Formula & Space group & Theory & Mean longitudinal optical phonon energy [meV] \\
\hline
CuSc$_5$Te$_8$ & F$\bar{4}$3m, No. 216 & r2SCAN+rVV10 and r2SCAN & 29 \\
Cu3VTe2S2 & Cmm2 & r2SCAN & 26 \\
CsBiNb2O7 & Pmc21 & r2SCAN & 61 \\
Mg$_4$Sb$_2$O & I4/mmm, No. 139 & r2SCAN & 39 \\
cubic GaN & - & r2SCAN & 91 \\
CdSeO3 & Pnma & r2SCAN & 44 \\